When ZnAlBTe4 in I-4 is calculated with LDA+U, the unit cell volume (Z = 2) is 374.1 Å³. We ran PBEsol on CaMg3Rh4N4 in I-42m and found that its unit cell volume is 328.2 Å³ and its number of atoms in the cell is 24. When Li6In3Sn in P21/m is calculated with r2SCAN, the unit-cell volume (Z = 2) is 384.8 Å³. When Si4GeSn3 in Cm is calculated with PET-OMat-S (machine-learned potential), the cell volume V is 419.5 Å³, the number of formula units Z is 2 and the volume per atom is 26.22 Å³. We ran MS2 on NaPdGa6 in P4/mmm and found that its unit-cell volume is 150.1 Å³, its number of atoms in the cell is 8 and its volume per atom is 18.76 Å³. When V4CP2N in P-3m1 is calculated with r2SCAN, the unit-cell volume is 87.72 Å³ and the number of formula units Z is 1. We ran PBEsol on Au2ScBO4 in I-4 and found that its volume of the conventional unit cell (Z = 2) is 192.4 Å³ and its volume per atom is 12.03 Å³. When Y2BiSbO7 in Imma is calculated with SevenNet-l3i5+D3(BJ) (machine-learned potential), the volume of the conventional unit cell (Z = 4) is 613.6 Å³ and the volume per atom is 13.95 Å³. When VSn2PtS7Te in Cm is calculated with PBEsol, the unit-cell volume is 542.9 Å³ and the number of atoms in the cell is 24. We ran r2SCAN on Pd2ZrIn in Fm-3m and found that its volume of the unit cell (Z = 4) is 286.1 Å³ and its volume per atom is 17.88 Å³. We ran PBEsol on Ti10O19 in C2/m and found that its unit cell volume is 645.5 Å³, its number of atoms in the cell is 58 and its volume per atom is 11.13 Å³. We ran r2SCAN+rVV10 on Te (tellurium) in R-3m and found that its cell volume V (hexagonal axes) is 95.61 Å³ and its number of atoms in the cell is 3. We ran PBE on Al3N2P in P3m1 and found that its unit cell volume is 80.70 Å³ and its number of formula units Z is 1. When LaYO2Se in I4mm is calculated with r2SCAN, the cell volume V is 191.6 Å³, the number of atoms in the cell is 10 and the volume per atom is 19.16 Å³. When Hf5Si3B in P63/mcm is calculated with PBEsol, the unit cell volume (18 atoms) is 294.8 Å³ and the volume per atom is 16.38 Å³. We ran r2SCAN on Li3NiNCl in Pmmm and found that its conventional cell volume is 84.42 Å³, its number of atoms in the cell is 6 and its volume per atom is 14.07 Å³.